1. monoclinic BaCu$_{2}$Se$_{3}$ in P2$_{1}$/m: DFT (r2SCAN) PDOS(E$_{F}$) of barium 5d orbitals per eV per atom of Ba 0.039, PDOS(E$_{F}$) of copper 3d orbitals per eV per atom of Cu 0.20, PDOS(E$_{F}$) of selenium 4p orbitals per eV per atom of Se 0.32
2. rhombohedral GeSb$_{2}$Se$_{2}$Te$_{2}$ in R$\bar{3}$m: DFT (LDA) computed band gap 0.00 eV
3. monoclinic LaAgTe$_{2}$ in P2$_{1}$/c: r2SCAN+rVV10 electron effective mass m$_{n}$* (density of states) 2.5 m_0, effective density of states in the conduction band at 300 K 1e+20 cm^-3, spacing of the two lowest CBs 0.00 eV, effective mass of holes 0.72 m_0, effective hole mass for density of states calculations 1.3 m_0, VB effective density of states at 300 K 3.9e+19 cm^-3
4. monoclinic RuP$_{3}$O$_{9}$ in P2$_{1}$/c: r2SCAN and HSE06 high-frequency dielectric constant 2.55, lattice contribution to the static dielectric constant 2.00, refractive index (RI) 1.60, birefringence δ 0.053, electronic zero-frequency reflectivity R(0) 0.053, electronic polarizability 15.9 Å³ per formula unit
5. Sr2Au3SnGe4 in P-4m2: DFT (r2SCAN) ε$_{2}$ at 0.5 eV excluding the intraband (Drude) term 113, ε$_{2}$ at 0.75 eV excluding the intraband (Drude) term 62, ε$_{2}$ at 1 eV excluding the intraband (Drude) term 30, ε$_{2}$ at 1.25 eV excluding the intraband (Drude) term 22, ε$_{2}$ at 1.5 eV excluding the intraband (Drude) term 16, ε$_{2}$ at 2 eV excluding the intraband (Drude) term 19
6. monoclinic hafnium(IV) selenite in P2$_{1}$/c: DFT (r2SCAN) m*$_{h}$ (6° off [10$\bar{1}$]) 1.3 m_0, b-axis hole mass m$_{h}$,b 3.8 m_0, m*$_{h}$ (15° off [101]) 13 m_0
7. CuMnCl6 in C2/m: r2SCAN+U+rVV10 [10$\bar{1}$] hole mass 1.4 m_0, m*$_{h}$ (2° off [101]) 5.7 m_0, b-axis hole mass m$_{h}$,b 38 m_0
8. In4Ga5Bi in Pmmn: DFT (r2SCAN) D(E$_{F}$) with spin-orbit interaction 0.36 per eV per atom
9. monoclinic ZnTeO$_{4}$ in C2/c, evaluated at temperature T = 600 K: DFT (r2SCAN) phonon thermal conductivity (κ$_{ph}$) 2.9 W m⁻¹ K⁻¹, lattice thermal conductivity without isotope scattering 2.9 W m⁻¹ K⁻¹, lattice thermal conductivity of a polycrystal with 100 nm grains 2.4 W m⁻¹ K⁻¹, lattice thermal diffusivity α$_{L}$ 1.0 mm²/s, volumetric heat capacity at constant volume 2.86 MJ/(m³ K), heat-capacity-weighted phonon–phonon linewidth in per cent of frequency 5.2
10. cubic TiPtCuAl in F$\bar{4}$3m, keeping the TiNiCuAl lattice: DFT (PBEsol) (remark: doubtful) dimensionless electron–phonon coupling λ$_{el}$-ph 0.322, electron MFP at 300 K 4.413 nm
11. hexagonal V$_{3}$InSb$_{5}$ in P6/mmm: r2SCAN+rVV10 (remark: elastically unstable) elastic stiffness constant C$_{11}$ 122 GPa, elastic stiffness constant C$_{12}$ 63.0 GPa, elastic stiffness constant C$_{13}$ 9.2 GPa, elastic stiffness constant C$_{33}$ 54.9 GPa, elastic stiffness constant C$_{44}$ -9.5 GPa
12. Pd6AgGe in P4/mmm: DFT (r2SCAN) ε$_{2}$ at 0.5 eV excluding the intraband (Drude) term 100, ε$_{2}$ at 0.75 eV excluding the intraband (Drude) term 62, ε$_{2}$ at 1 eV excluding the intraband (Drude) term 39, ε$_{2}$ at 1.25 eV excluding the intraband (Drude) term 27, ε$_{2}$ at 1.5 eV excluding the intraband (Drude) term 22, ε$_{2}$ at 2 eV excluding the intraband (Drude) term 19
13. rhombohedral Ti$_{2}$Ni$_{3}$Zn$_{2}$ in R$\bar{3}$m: DFT (r2SCAN) average interband contribution to Im(ε) in the 800–2500 nm range 38
14. IrGa in P213: DFT (r2SCAN) D(E$_{F}$) with spin-orbit interaction 0.44 per eV per atom
15. orthorhombic Rb$_{2}$PdF$_{3}$Cl(110) in Amm2, film 8.9 angstroms in thickness: HISS valence band maximum below the vacuum level 6.76 eV
16. tetragonal Zr$_{4}$ZnAs in P4/mcc: DFT (r2SCAN) maximum ρλ over the transport axes 17.1 ×10⁻¹⁶ Ω m²